DFT results

Calculations on GeSi$_{3}$ (P3m1) with PBEsol yield a cell volume V of 82.47 Å³, a number of formula units Z of 1 and a volume per atom of 20.62 Å³.
Calculations on In$_{2}$SnGeSe$_{4}$ (P2/m) with r²SCAN yield a volume of the unit cell (8 atoms) of 199.7 Å³.
With r²SCAN, we obtain for KSr2SmS4 (Cmmm) a cell volume (Z = 2) of 435.2 Å³ and a volume per atom of 27.20 Å³.
Calculations on zinc diarsenide (ZnAs$_{2}$) (I4$_{1}$22) with SCAN yield a unit-cell volume (Z = 4) of 253.7 Å³.